Calculated properties

crystal; theory; result
β-Mo2N(100)/C15 YNi2(111) interface; r2SCAN+rVV10; "work of separation 3.03 J/m²; shortest distance across 1.87 Å; contact potential 0.63 eV"
orthorhombic CsO(011)/rhombohedral MgCN2(01-12) interface; r2SCAN+rVV10; "work of separation 0.25 J/m²; shortest distance across 3.31 Å; interface dipole -0.39 eV"